LiScVCl6 (space group P-31c) was studied in r2SCAN+U, where its Curie-Weiss temperature θCW equals 0.17 K.